First-principles data

We ran r2SCAN on V6ReSi (Pm-3) and found that its density is 8.14 g/cm³, its energy above competing phases is 47 meV/atom, its cohesive energy is 5.39 eV/atom and its states at Fermi level is 0.67 per eV per atom.
We ran r2SCAN on TiSiO4 (F-43m) (remark: doubtful: the cell's symmetry or starting geometry may have kept it from a lower structure) and found that its density is 1.887 g/cm³ and its lattice constant a is 7.898 Å.
We ran r2SCAN on Pt5Ga (P-62m) and found that its density is 19.09 g/cm³, its cohesive energy is 5.42 eV/atom and its states at Fermi level is 0.872 per eV per atom.
We ran r2SCAN on Tl2BaCr2O8 (R-3m) and found that its density is 6.08 g/cm³, its energy above competing phases is -6 meV/atom and its cohesive energy is 4.79 eV/atom.
When YSBr (Pnma) is calculated with r2SCAN, the density is 4.32 g/cm³, the energy above competing phases is 53 meV/atom and the cohesive energy is 5.06 eV/atom. Measurements on YSBr (FeOCl type, Pmmn) find a density of 3.79 g/cm³ (X-ray density).
We ran PBEsol on ZnSnF6 (Fm-3m) and found that its density is 3.91 g/cm³.
We ran r2SCAN on CoRhSe4 (P2/m) and found that its density is 7.15 g/cm³, its energy above competing phases is 17 meV/atom, its cohesive energy is 3.79 eV/atom and its states at Fermi level is 0.31 per eV per atom.
We ran r²SCAN+rVV10 on Be(N3)Br (C2/c) and found that its density is 2.59 g/cm³, its energy above competing phases is 301 meV/atom and its cohesive energy is 4.23 eV/atom.
When La2GeI2 (R-3m) is calculated with r²SCAN+rVV10, the density is 5.35 g/cm³, the energy above competing phases is -16 meV/atom and the cohesive energy is 4.58 eV/atom.
When MoSi3N4F4 (P-3) is calculated with r²SCAN+rVV10, the density is 3.54 g/cm³, the energy above competing phases is 9 meV/atom and the cohesive energy is 5.69 eV/atom.
When HgVO3 (P-1) is calculated with r²SCAN+rVV10, the density is 7.09 g/cm³, the energy above competing phases is -22 meV/atom and the cohesive energy is 4.76 eV/atom.
We ran r2SCAN on Ba2IrH (P3m1) and found that its density is 5.94 g/cm³, its cohesive energy is 3.66 eV/atom and its states at Fermi level is 0.33 per eV per atom.
When Co6PdPt (P-6m2) is calculated with r2SCAN, the density is 11.39 g/cm³, the energy above competing phases is 8 meV/atom, the cohesive energy is 4.82 eV/atom and the states at Fermi level is 0.44 per eV per atom.
When ZrFe4Si2 (Pnnm) is calculated with r2SCAN, the density is 6.55 g/cm³, the energy above competing phases is 11 meV/atom, the cohesive energy is 5.22 eV/atom and the states at Fermi level is 0.53 per eV per atom. Experiment gives ZrFe4Si2 (P42/mnm) a density of 6.63 g/cm³.
When KNaSiF6 (F-43m) is calculated with r2SCAN, the density is 2.73 g/cm³, the energy above competing phases is 15 meV/atom and the cohesive energy is 4.69 eV/atom.
When LuU4O4S5 (I4/mmm) is calculated with r2SCAN, the density is 8.89 g/cm³, the cohesive energy is 6.53 eV/atom and the states at Fermi level is 0.32 per eV per atom.
When K9Rh2O9 (P1) is calculated with r2SCAN, the density is 3.10 g/cm³ and the cohesive energy is 3.47 eV/atom.
We ran r2SCAN on V3Fe4Sn (I4/mmm) and found that its density is 7.63 g/cm³, its energy above competing phases is 133 meV/atom, its cohesive energy is 4.49 eV/atom and its states at Fermi level is 0.83 per eV per atom.
When KNaCdTe2 (Cccm) is calculated with r2SCAN, the density is 4.07 g/cm³, the energy above competing phases is 27 meV/atom and the cohesive energy is 2.46 eV/atom.
When beta-FeSe (P4/nmm) is calculated with r²SCAN+rVV10, the density is 5.33 g/cm³ and the cohesive energy is 4.20 eV/atom. When it is measured, the density is 6.78 g/cm³ and the cohesive energy is 707 kJ/mol (heats of formation).
We ran r²SCAN+rVV10 on PbHgI4 (P1) and found that its density is 6.12 g/cm³ and its cohesive energy is 2.12 eV/atom.
We ran PBEsol on Bi2GeTeO8 (P-1) and found that its density is 8.44 g/cm³.
When RhBiSb (P21/c) is calculated with r2SCAN, the density is 10.21 g/cm³, the energy above competing phases is -11 meV/atom, the cohesive energy is 3.80 eV/atom and the states at Fermi level is 0.09 per eV per atom.
We ran r²SCAN+rVV10 on Ca2Lu3P4 (R-3m) and found that its density is 5.44 g/cm³, its energy above competing phases is 68 meV/atom, its cohesive energy is 5.12 eV/atom and its states at Fermi level is 0.21 per eV per atom.
When Rb2MnI4 (P2_1/m) is calculated with r²SCAN+rVV10, the density is 4.02 g/cm³, the energy above competing phases is -3 meV/atom and the cohesive energy is 2.90 eV/atom.
When CaYSnN3 (P3m1) is calculated with r2SCAN, the density is 5.83 g/cm³, the energy above competing phases is 61 meV/atom and the cohesive energy is 4.97 eV/atom.
When BaRhInSn2 (I4mm) is calculated with r2SCAN, the density is 7.36 g/cm³, the energy above competing phases is 32 meV/atom, the cohesive energy is 3.89 eV/atom and the states at Fermi level is 0.60 per eV per atom.
We ran r²SCAN+U on α-quartz SiO2 (P3221) and found that its density is 2.64 g/cm³. Experimentally, it has a density of 2.6 g/cm³ (α-quartz, single crystal).
When KLiSO4 (P31c) is calculated with r2SCAN, the density is 2.40 g/cm³, the energy above competing phases is -8 meV/atom and the cohesive energy is 4.42 eV/atom. Measurements on KLiSO4 (P63) find a density of 2.393 g/cm³ (293 K).
We ran r²SCAN+rVV10 on KMn2SbSe (I4mm) and found that its density is 4.48 g/cm³, its energy above competing phases is -3 meV/atom and its cohesive energy is 3.42 eV/atom.
When Li2SiAs2 (Cc) is calculated with r2SCAN, the density is 3.32 g/cm³ and the cohesive energy is 3.25 eV/atom.
When PdS2Cl6 (P-1) is calculated with r²SCAN+rVV10, the density is 2.84 g/cm³, the energy above competing phases is 4 meV/atom and the cohesive energy is 2.52 eV/atom.